Compound	Symmetry	Theory	Volume of the conventional unit cell (12 atoms) [Å³]	Volume per atom [Å³]
CuNiZr<sub>4</sub>	I422, tetragonal	EAM (force field)	215.3	17.94